Computed values

crystal & symmetry & expt. & method & result \\
\hline
Ca1 Mg2 P2 & No. 164 & - & r2SCAN+rVV10 & ρ$_{calc}$ 2.35 g/cm3; energy relative to competing phases -114 meV per atom; cohesive energy per atom 3.74 eV atom⁻¹ \\
C1 N1 O2 Y4 & No. 139 & - & r²SCAN & ρ$_{calc}$ 5.853 g/cm3; average distance from each atom to its closest neighbor 2.432 angstrom; lattice parameter a 4.909 angstrom; lattice parameter c 9.739 angstrom; average distance from the Y site to its 6 nearest neighbors 2.448 angstrom \\
Au2 O4 Sr3 & No. 164 & - & r²SCAN & ρ$_{calc}$ 6.35 g/cm3; energy relative to competing phases 146 meV per atom; cohesive energy per atom 4.58 eV atom⁻¹ \\
Nb1 Po2 & No. 194 & - & r2SCAN+rVV10 & ρ$_{calc}$ 9.37 g/cm3; energy relative to competing phases 22 meV per atom; cohesive energy per atom 4.12 eV atom⁻¹ \\
N2 Y1 Zr1 & No. 129 & - & r²SCAN & ρ$_{calc}$ 6.53 g/cm3; energy relative to competing phases 45 meV per atom; cohesive energy per atom 6.78 eV atom⁻¹; DOS at E$_{F}$ 0.23 per eV per atom \\
C3 Ga1 Ti4 & No. 194 & - & r²SCAN & ρ$_{calc}$ 5.18 g/cm3; energy relative to competing phases -3 meV per atom; cohesive energy per atom 6.49 eV atom⁻¹; DOS at E$_{F}$ 0.22 per eV per atom \\
Mg3 O19 Pd5 Ti3 & No. 2 & - & r2SCAN+U & ρ$_{calc}$ 5.22 g/cm3; energy relative to competing phases 30 meV per atom \\
Ag1 Cu2 O4 P1 & No. 2 & - & r2SCAN+rVV10 & ρ$_{calc}$ 5.78 g/cm3; energy relative to competing phases 127 meV per atom; cohesive energy per atom 4.56 eV atom⁻¹; DOS at E$_{F}$ 0.07 per eV per atom \\
ordered In$_{0.5}$Ga$_{0.5}$Bi & No. 122 & - & r²SCAN & ρ$_{calc}$ 7.12 g/cm3; energy relative to competing phases 5 meV per atom; cohesive energy per atom 2.50 eV atom⁻¹; DOS at E$_{F}$ 0.04 per eV per atom \\
Pr$_{2}$Zr$_{2}$O$_{7}$ pyrochlore & - & density 6270 kg/m³ & HSE & ρ$_{calc}$ 6.18 g/cm3; energy relative to competing phases -39 meV per atom \\
Cu3 Pd3 Sn2 & No. 47 & - & GGA-PBEsol & ρ$_{calc}$ 10.51 g/cm3; average distance from each atom to its closest neighbor 2.705 angstrom; lattice parameter a 3.836 angstrom; cell length b 3.965 angstrom; lattice parameter c 7.762 angstrom; average distance from the Pd site to its 12 nearest neighbors 2.763 angstrom \\
Ac2 Co1 N2 & No. 139 & - & r²SCAN & ρ$_{calc}$ 9.40 g/cm3; energy relative to competing phases 39 meV per atom; cohesive energy per atom 5.26 eV atom⁻¹; DOS at E$_{F}$ 0.33 per eV per atom \\